With r2SCAN with HSE06 band edges, we obtain for Mg at the In position in orthorhombic AgInS2 a (0/-) charge transition level above the VBM of 0.11 eV and a (0/-) charge transition level below the CBM of 1.49 eV.
Calculations on interstitial Fr in FrSc(SeO4)2 [P-3] with r2SCAN with HSE06 band edges yield a (+/-) charge transition level above the VBM of 4.30 eV and a (+/-) charge transition level below the CBM of 1.92 eV.
Calculations on CoCu3In6 [P3m1, #156] with r2SCAN+rVV10 yield a N(E) within ~0.4 eV of EF of 0.284 states/eV per atom.
Calculations on ordered K0.5Na1.5USe3 [C2/m, #12] with r2SCAN+rVV10 yield a b-axis electron effective mass of 5.9 m_e and an electron mass 17° off the [101] direction of 49 m_e.
Calculations on LaNi3Pt2 [Cmmm, #65] with DFT (r2SCAN) yield an elastic stiffness C44 of 74.3 GPa, an elastic stiffness C55 of 66.4 GPa and an elastic stiffness C66 of 61.3 GPa.
With BEEF-vdW, we obtain for Rb3K3OS2 [Fmm2, #42] an effective mass of electrons of 0.34 m_e.
With DFT (r2SCAN), we obtain for Ca4BiO(PO4)3 [P2_1/m, #11] a calculated density of 4.16 g/cm³.
With r2SCAN+rVV10, we obtain for Na2Te2 [P6_3/mmc, #194] a total magnetic moment per atom of 0.0 μB per atom.